DFT results

According to DFT-r2SCAN, FeSiB (#12) has a width of the photon-energy range with indefinite permittivity of 0.00 eV, a chroma of 2, a CIELAB lightness of 75.8, an a* value of 0.00, a b* color value (+ yellow, − blue) of 1 and a smallest principal value of ħω_p of 0.78 eV. According to r2SCAN+rVV10, PbTe3 (P4/mmm) has a width of the photon-energy range with indefinite permittivity of 0.00 eV, a chroma of 7, a CIELAB lightness of 87, an a* value of -5, a b* color value (+ yellow, − blue) of -5 and a smallest principal value of ħω_p of 7.52 eV. At the r2SCAN+rVV10 level, Bi$_{3}$SiS$_{6}$ (#36) shows a width of the photon-energy range with indefinite permittivity of 0.00 eV, a chroma of 10, a CIELAB lightness of 64, an a* value of -3, a b* color value (+ yellow, − blue) of -10 and a smallest principal value of ħω_p of 1.49 eV. According to DFT-r2SCAN, niobium tin carbide MAX phase has a width of the photon-energy range with indefinite permittivity of 0.00 eV, a chroma of 5, a CIELAB lightness of 73.4, an a* value of 5, a b* color value (+ yellow, − blue) of -1 and a smallest principal value of ħω_p of 4.24 eV. At the DFT-r2SCAN level, BaPt$_{6}$P$_{2}$ (#205) shows a width of the photon-energy range with indefinite permittivity of 0.00 eV, a chroma of 2, a CIELAB lightness of 75, an a* value of 0.00, a b* color value (+ yellow, − blue) of 2 and a smallest principal value of ħω_p of 2.00 eV.